Simulation summary

Sr4SnS5 (I4, no. 79) by r2SCAN+rVV10 → effective mass of electrons 0.46 m_e
RbAuPuS3 (Cmcm, no. 63) by r2SCAN+rVV10 → effective mass of electrons 6.10 m_e
ScY2Ga2N5 (R3m) by DFT (LDA) → effective mass of electrons 0.21 m_e
Tl2Cu3PdF12 (C2, no. 5) by DFT (r2SCAN) → effective mass of electrons 5.40 m_e
magnesium selenate (Pmn21, no. 31) by DFT (r2SCAN) → effective mass of electrons 0.51 m_e
LiMn3Al2O6(OH)6 (C2/m, no. 12) by r2SCAN+U+rVV10 → effective mass of electrons 3.10 m_e
MgNb2O6 (P21/c) by DFT (PBEsol) (remark: doubtful) → effective mass of electrons 1.82 m_e
SrSnSeS (Cm) by AM05 → effective mass of electrons 0.26 m_e
MnIn2SnO6 (R3, no. 146) by r2SCAN+U → effective mass of electrons 0.24 m_e
SrRh2P2 (P3221, no. 154) by DFT (r2SCAN) → effective mass of electrons 0.49 m_e
MgH10As4O16 (P-1, no. 2) by r2SCAN+rVV10 → effective mass of electrons 0.51 m_e
SbS2 (C2/m, no. 12), +3% biaxial strain in the (001) plane, other dimensions held by r2SCAN+D3(BJ) → effective mass of electrons 0.75 m_e
C16H20N4O4 (P-1, no. 2) by r2SCAN+rVV10 → effective mass of electrons 6.00 m_e
Na6O(AsO4)Cl (F-43m, no. 216) by DFT (r2SCAN) → effective mass of electrons 0.45 m_e
GaHCl2 (C2/c, no. 15) by r2SCAN+rVV10 → effective mass of electrons 1.50 m_e
BiInO3 (R3c) by DFT (r2SCAN) → effective mass of electrons 1.10 m_e